{"formula": "LaWN3", "sg": "R3c", "xc": "DFT-r2SCAN", "total spin moment per formula unit [μB]": 0.00}
{"formula": "Ni9O10", "sg": "C2/m", "xc": "PBE+U", "remark": "the magnetic order is undecided", "magnetic moment per formula unit [μB]": 4.00}
{"formula": "La6Gd2O11", "sg": "P63/mmc", "xc": "DFT-r2SCAN", "net moment per formula unit [μB]": 0.00}
{"formula": "KMg₄SbTe₃", "sg": "No. 164", "xc": "optB86b-vdW", "magnetic moment per formula unit [μB]": 0.00}
{"formula": "NbCo₃", "sg": "No. 186", "xc": "vdW-DF-cx", "net magnetisation [μB per formula unit]": 1.87}
{"formula": "TiV₃CoPd₃Si₄", "sg": "No. 6", "xc": "DFT-PBEsol", "remark": "another spin order may be lower", "total spin moment [μB per formula unit]": 1.18}
{"formula": "Fr4SnBi2Te", "sg": "Cm", "xc": "r2SCAN+rVV10", "net moment [μB/formula unit]": 0.00}
{"formula": "Cd₂MnS₃", "sg": "No. 186", "xc": "PBE0", "remark": "not the ground state", "magnetic moment [μB per formula unit]": 5.00}
{"formula": "Y₂CoAgC", "sg": "No. 123", "xc": "DFT-r2SCAN", "magnetic moment per formula unit [μB]": 0.00}
{"formula": "WMo2VS8", "sg": "P-6m2", "xc": "DFT-r2SCAN", "remark": "another spin order may be lower", "magnetic moment per formula unit [μB]": 0.95}
{"formula": "Ca4Mn3O7", "sg": "R3", "xc": "r2SCAN+U", "total spin moment [μB/formula unit]": 0.00}
{"formula": "Cr₃Ge", "sg": "No. 223", "xc": "DFT-r2SCAN", "total spin moment [μB/formula unit]": 0.00}
{"formula": "U₂PN", "sg": "No. 12", "xc": "r2SCAN+rVV10", "magnetic moment [μB/formula unit]": 0.00}
{"formula": "FeCoSi2", "sg": "C2/m", "xc": "DFT-PBEsol", "remark": "another spin order may be lower", "net magnetic moment [μB/formula unit]": 0.94}
{"formula": "phospham", "sg": "No. 24", "xc": "DFT-HSE06", "net magnetic moment [μB/formula unit]": 0.00}
{"formula": "VSTe", "sg": "R-3m", "xc": "vdW-DF-cx", "remark": "doubtful; other calculations of this phase find no net moment", "total magnetic moment [μB per formula unit]": 1.12}